DFT results

| Compound | Symmetry | Functional | Result |
|---|---|---|---|
| CaMg2Se3 | P-3m1 | MACE-MPA-0+D3(BJ) (machine-learned potential) | unit cell volume (Z = 1) 129.8 Å³; volume per atom 21.63 Å³ |
| Cs2GeO3 | Cmcm | r²SCAN+U | volume of the unit cell (Z = 4) 536.2 Å³ |
| GeSi5C5Sn | Cm | PBEsol | volume of the conventional unit cell 303.4 Å³; number of formula units Z 2 |
| CaCuOS | Pmmm | MACE-MPA-0 (machine-learned potential) | volume of the conventional unit cell 66.87 Å³; number of atoms in the cell 4 |
| LaMgNi4 | F-43m | r2SCAN | cell volume (24 atoms) 353.3 Å³ |
| MnCr2Se4 | P-1 | PBEsol | volume of the conventional unit cell 129.2 Å³; number of formula units Z 1 |
| PtAg | Pm-3m | vdW-DF2 | unit-cell volume (Z = 1) 37.10 Å³ |
| Ba4Au3 | R-3m | r2SCAN | cell volume (hexagonal axes) 762.9 Å³; number of atoms in the cell 21; volume per atom 36.33 Å³ |
| Bi5Ru2O12 | C2/m | r2SCAN | unit-cell volume 547.2 Å³; number of atoms in the cell 38; volume per atom 14.40 Å³ |
| K3NaPt2C4 | P63mc | r2SCAN | volume of the conventional unit cell (20 atoms) 448.6 Å³ |
| In2Ga2AlP5 | I-4m2 | r2SCAN | unit-cell volume (20 atoms) 447.7 Å³; volume per atom 22.39 Å³ |
| AuBi | P2_1/m | rMS-RPBEl | unit cell volume (Z = 2) 95.82 Å³ |
| AcFeO6Br | P312 | SevenNet-0 (machine-learned potential) | unit-cell volume (Z = 1) 129.0 Å³ |
| BiGaO3 | Pcca | r²SCAN+rVV10 | volume of the conventional unit cell (20 atoms) 274.6 Å³ |
| AlN | P4_2/mnm | optPBE-vdW | unit cell volume (Z = 4) 88.83 Å³; volume per atom 11.10 Å³ |
| LuMoO4I | C2/m | B3LYP | unit cell volume (28 atoms) 546.6 Å³ |
| AgWF8 | P4/nmm | r²SCAN+U | unit-cell volume 447.0 Å³; number of atoms in the cell 20; volume per atom 22.35 Å³ |
| NbBSe | R-3m | r²SCAN+D3(BJ) | unit cell volume (hexagonal axes) 269.3 Å³; number of atoms in the cell 18 |
| ordered Ta0.75Nb0.25C | P4/mmm | PBEsol | cell volume 87.66 Å³; number of atoms in the cell 8; volume per atom 10.96 Å³ |
| MnCo5Pt4 | Cmcm | r2SCAN | volume of the conventional unit cell (40 atoms) 526.0 Å³ |
| D022 TaPd3 | I4/mmm | HSE06 | unit cell volume (Z = 2) 120.8 Å³; volume per atom 15.10 Å³ |
| CaF2 | Fm-3m | r²SCAN+D3(BJ)-ATM | cell volume (Z = 4) 159.6 Å³ |
| Cd2GeTe4 | I-4 | r²SCAN+rVV10 | unit cell volume 459.5 Å³; number of atoms in the cell 14; volume per atom 32.82 Å³ |
| CuAl2Se4 | I-42m | r2SCAN | unit cell volume 327.1 Å³; number of atoms in the cell 14 |